According to PET-OMAD-S (machine-learned potential), tetragonal AlGa₂InP₄ [P4̄2m, no. 111] has a lowest optical phonon at the zone centre (negative if imaginary) of 69.79 cm⁻¹, a mean linear thermal expansion coefficient at 300 K of 4.027 10⁻⁶/K, a mean Grüneisen parameter at 300 K of 0.541, a heat capacity at constant pressure at 300 K of 175.36 J/(mol K) and an entropy at 298.15 K of 219.92 J/(mol K).